Calculated properties

## Al<sub>0.0625</sub>Ga<sub>0.9375</sub>As<sub>0.8125</sub>P<sub>0.1875</sub>/In<sub>0.375</sub>Al<sub>0.375</sub>Ga<sub>0.25</sub>P, (001) orientation, at the in-plane lattice constant of GaAs
HSE06 + SOC results
electron barrier from the first layer into the second: 0.032 eV
hole barrier from the first layer into the second: 0.551 eV
calculated first layer's gap: 1.525 eV
calculated second layer's gap: 2.108 eV

## ScNiIrZn (Pmmm)
r2SCAN results
unscreened plasma energy of free electrons: 3.47 eV
least unscreened plasma energy over polarisations: 3.14 eV
lowest plasmon: 14.62 eV
plasmonic quality −ε1/ε2 at 633 nm: 0.28
sunlight absorbed by an opaque piece: 38 %
daylight through a 10 nm film: 18 %

## rhombohedral Ba<sub>2</sub>AuP (R-3m, rhombohedral)
r2SCAN+rVV10 results
bulk over shear modulus: 1.92
longitudinal sound speed: 2.97 km/s
transverse sound speed: 1.65 km/s
mean sound speed: 1.83 km/s
Debye temperature: 166 K
minimum lattice thermal conductivity: 0.32 W/(m K)

## Cu2In2TeS3 (C2)
r2SCAN results
hole mass (at 18° from a): 0.65 m_e
hole mass (along b): 0.93 m_e
hole mass (at 18° from the normal to the ab plane): 1.3 m_e